Simulation summary

Y6Ge3AsS2 (space group C2/m, #12) / r2SCAN / plasma frequency 2.48 eV / rms Fermi velocity 3.88 ×10⁵ m/s / resistivity times mean free path 33.7 ×10⁻¹⁶ Ω m² / lowest plasma frequency 1.92 eV / highest plasma frequency 2.78 eV / resistivity times mean free path along best axis 28.8 ×10⁻¹⁶ Ω m²
Sc3CS2 (space group C2/m, #12) / r2SCAN (remark: metallic, and in good metals electrons carry most of the heat) / bulk over shear modulus 1.36 / longitudinal sound speed 8.10 km/s / transverse sound speed 4.93 km/s / mean sound speed 5.45 km/s / Debye temperature 643 K / minimum lattice thermal conductivity 1.6 W/(m K)
CuAu2Zn8 (space group C2/m) / r2SCAN / width of hyperbolic range 0.00 eV / mean interband ε2 from 800 to 2500 nm 44
BaCuMnSe3 (space group Cmcm, #63) / r2SCAN / states at the Fermi level 0.49 per eV per atom
WPd2 (space group Immm, #71), +3% biaxial strain in the (001) plane, other dimensions held / PET-MAD-S 1.6 (machine-learned potential) / energy relative to the unstrained cell 42.64 meV/atom / mean in-plane stress, positive in tension 14.27 GPa
Sn5SSe3Te (space group I4mm, #107), +1% uniaxial strain along [001] / HSE06 / calculated smallest direct gap 0.267 eV / energy relative to the unstrained cell 0.625 meV/atom / uniaxial stress, positive in tension 0.712 GPa
IrPt6Cu (space group I4/mmm) / r2SCAN / elastic constant (C11) 356 GPa / elastic constant (C12) 240 GPa / elastic constant (C13) 219 GPa / elastic constant (C33) 350 GPa / elastic constant (C44) 90.6 GPa / elastic constant (C66) 141 GPa
(H3O)2SnCl6·8H2O (space group P21/c, #14) / r2SCAN+rVV10 / formation energy -1.09 eV per atom
Cd2Sn2Se3Te (space group Amm2, #38) / r2SCAN+rVV10 / density of states within about 0.2 eV of the Fermi level 0.205 states/eV per atom
film of monoclinic PbTi3O7 (001) on cubic BeS (111)B / r2SCAN+rVV10 with HSE06 band edges / valence offset (film less substrate) -1.36 eV / conduction offset (film less substrate) -2.15 eV
LiHgPuO5 (space group C2/c, #15) / r2SCAN / energy above hull 28 meV/atom / cohesive energy 4.30 eV/atom / density 7.54 g/cm³ / formation energy with spin-orbit coupling -1.934 eV/atom
Sr2Ru2Ga2C (space group C2/m, #12) / r2SCAN / elastic constant (C44) 40.1 GPa / elastic constant (C55) 31.9 GPa / elastic constant (C66) 38.8 GPa / elastic constant (C15) -7.8 GPa / elastic constant (C25) 3.4 GPa / elastic constant (C35) -19.8 GPa
Sc2Pt2Ga (space group Immm, #71) / r2SCAN / elastic constant (C11) 237 GPa / elastic constant (C12) 105 GPa / elastic constant (C13) 107 GPa / elastic constant (C22) 314 GPa / elastic constant (C23) 69.2 GPa / elastic constant (C33) 186 GPa
Cu2GaAlSe2S2 (space group C2), at 600 K / r2SCAN / frequency below which heat is carried in 100 nm grains (50%) 43 cm-1 / frequency below which heat is carried in 100 nm grains (90%) 81 cm-1
Ba3CeS7 (space group Imm2, #44) / r2SCAN+rVV10 / calculated least direct gap 1.24 eV
monoclinic double perovskite Sr2CoWO6, at 600 K / r2SCAN+U / median free path (heat carriers) 9.1 nm / median speed (heat carriers) 2.7 km/s / median lifetime (heat carriers) 3.3 ps
ZnTiSiO5 (space group Cc, #9) / r2SCAN / strongest infrared line 873 cm-1 / strongest infrared line's intensity 971 km/mol / total infrared intensity 9483 km/mol / highest polar longitudinal frequency 1067 cm-1
Sc5AsTe5 (space group C2/m, #12) / r2SCAN+rVV10 / electrons per atom (filled shells, Te 5s) 1.7 / band centre from the Fermi level (filled shells, Te 5s) -12.08 eV / electrons per atom (filled shells, Te 5p) 4.7 / band centre from the Fermi level (filled shells, Te 5p) -3.70 eV
Cu3GaO6 (space group C2/m) / r2SCAN / volume 10.1 Å³ per atom
Sc4AsSe4 (space group I4/m, #87) / r2SCAN / plasma frequency 2.82 eV / rms Fermi velocity 4.76 ×10⁵ m/s / resistivity times mean free path 30.2 ×10⁻¹⁶ Ω m² / lowest plasma frequency 2.78 eV / highest plasma frequency 2.89 eV / resistivity times mean free path along best axis 29.3 ×10⁻¹⁶ Ω m²
wurtzite GaN (space group P63mc), Fe on Ga's site next to In on Ga's site / r2SCAN / binding energy (positive if they attract) (Fe_Ga(0) + In_Ga(0) → Fe_Ga–In_Ga(0)) 0.02 eV / binding energy (positive if they attract) (Fe_Ga(-1) + In_Ga(0) → Fe_Ga–In_Ga(-1)) 0.03 eV
Ruddlesden-Popper Ba2ZrS4 (110) covered by tetragonal CuInSe2 (101) / r2SCAN+rVV10 / work of separation 0.66 J/m² / shortest distance across 2.48 Å / interface dipole 0.46 eV
SnP7 (space group P21/c, #14) / r2SCAN / bulk modulus 32 GPa
Ti4CoNi3 (space group P-1, #2), P-1 order with 38% unlike pairs / HSE06 / calculated band gap 0.00 eV
F-43m ZnS(110) on P-3m1 CaMg2As2(0001) / r2SCAN+rVV10 / work of separation 0.783 J/m² / shortest distance across 2.41 Å / interface dipole 1.46 eV
C14 VBe2(20-21) surface (space group P63/mmc, #194) / r2SCAN / surface energy 2.87 J/m²
Zr3C2Te (space group R-3m, #166) / r2SCAN / elongation of the equilibrium shape 1 / flatness of the equilibrium shape 1.71 / share of the equilibrium shape on its main form of face 42 % / mean surface energy of the equilibrium shape 1.27 J/m² / formation energy of a 5 nm particle -0.827 eV per atom / sphericity of the equilibrium shape 0.86
In2Te2Se (space group Cc), Te on In's site, site 4a at 0.05 0.26 0.51 / HSE06 / transition level above valence band (+3/+2) 0.02 eV / transition level below conduction band (+3/+2) 1.67 eV / transition level above valence band (+2/+1) 0.11 eV / transition level below conduction band (+2/+1) 1.57 eV / transition level above valence band (+1/0) 0.62 eV / transition level below conduction band (+1/0) 1.06 eV
Cs2S (space group I4/mcm, #140) / r2SCAN+rVV10 / net magnetic moment 0.00 μB per atom
Gd4Hf3O12 (space group P-1, #2) / r2SCAN / bulk over shear modulus 2.23 / longitudinal sound speed 5.56 km/s / transverse sound speed 2.94 km/s / mean sound speed 3.29 km/s / Debye temperature 412 K / minimum lattice thermal conductivity 1.1 W/(m K)
IrNi (space group I41/amd), (001) surface, 9.3 Å film / r2SCAN+rVV10 (remark: doubtful: it includes the strain energy of another functional's geometry) / surface energy 3.51 J/m²
amorphous Sb22Ge21As19Se38 / r2SCAN+rVV10 (remark: a learned potential made the glass) / electronic dielectric constant 13.6 / static dielectric constant 23.7